crystal; space group; theory; result
Zr5Ge3; P63/mcm; rev-vdW-DF2; total magnetic moment 0.00 μB per formula unit
Mo2 Nb2 O11; No. 18; DFT (r2SCAN); net magnetisation 0.00 μB per formula unit